Calculated properties

crystal & symmetry & theory & result \\
\hline
CaTaO₂N & Pmc2₁, No. 26 & rev-vdW-DF2 & cell volume (Z = 4) 246.0 Å³; volume per atom 12.30 Å³ \\
BiCrO3 & C2/c & r2SCAN+rVV10 & unit cell volume 468.0 Å³; number of atoms in the cell 40 \\
Y₈V₇SiO₃₂ & I4̄, No. 82 & B3LYP & volume of the conventional unit cell (Z = 2) 1154 Å³; volume per atom 12.02 Å³ \\
Ba₄PbBiO₈ & Cmmm, No. 65 & r2SCAN & volume of the unit cell (Z = 2) 505.7 Å³ \\
ZrTa2Ir2Ga2 & R-3m & r2SCAN & unit-cell volume (hexagonal axes, 21 atoms) 381.7 Å³; volume per atom 18.18 Å³ \\
HgZnSeTe & P4̄m2, No. 115 & PET-OMat-S (machine-learned potential) & cell volume (8 atoms) 239.6 Å³ \\
Ti₃Nb₂Mn₆Zn & P3̄m1, No. 164 & r2SCAN & cell volume V (12 atoms) 177.7 Å³; volume per atom 14.81 Å³ \\
Ta₃Pt₂Ni & P2₁/m, No. 11 & PBEsol & unit-cell volume 191.0 Å³; number of formula units Z 2 \\
hcp Sc & P63/mmc & r2SCAN+D3 & cell volume V (2 atoms) 48.86 Å³ \\
BaCrHO2 & Amm2 & r2SCAN & unit cell volume (40 atoms) 516.8 Å³ \\
Ti3SnO8 & P2/m & r2SCAN & unit-cell volume (12 atoms) 129.8 Å³ \\
Rb₂KPdCl₆ & I4/m, No. 87 & HSE06 & unit cell volume 606.6 Å³; number of atoms in the cell 20 \\
Cd₃GeO₄ & Cm, No. 8 & r2SCAN+rVV10 & cell volume V 218.1 Å³; number of formula units Z 2 \\
PtCdC2 & P4/nmm & PBE & volume of the unit cell (8 atoms) 110.8 Å³; volume per atom 13.86 Å³ \\
La2MgPd3Be12 & P6/mmm & r2SCAN & unit-cell volume (18 atoms) 230.0 Å³ \\
Zr₅Pb₃ & P6₃/mcm, No. 193 & PBE0 & cell volume 373.0 Å³; number of atoms in the cell 16; volume per atom 23.31 Å³ \\
Nb₁₆InPbSi₆C₈ & P6̄, No. 174 & r2SCAN & volume of the unit cell (96 atoms) 1391 Å³ \\
CrRu₃ & Pmm2, No. 25 & r2SCAN & cell volume 52.30 Å³; number of atoms in the cell 4; volume per atom 13.08 Å³ \\
ReMoAu₁₀ & Imm2, No. 44 & r2SCAN & volume of the conventional unit cell (Z = 2) 411.4 Å³ \\
Ho₃Hg & I4̄, No. 82 & r2SCAN & conventional cell volume 916.8 Å³; number of atoms in the cell 32; volume per atom 28.65 Å³ \\
SrCu3Ga2 & Cmmm & r2SCAN & volume of the conventional unit cell 202.0 Å³; number of formula units Z 2; volume per atom 16.83 Å³ \\
CuInSTe & I2₁2₁2₁, No. 24 & PBEsol & cell volume V (Z = 4) 398.6 Å³; volume per atom 24.91 Å³ \\
beta-LiRhO₂ & - & r2SCAN & unit-cell volume 609.9 Å³; number of atoms in the cell 64; volume per atom 9.530 Å³ \\
RbAuC₂ & P4/mmm, No. 123 & HSE06 & volume of the unit cell 108.1 Å³; number of formula units Z 1 \\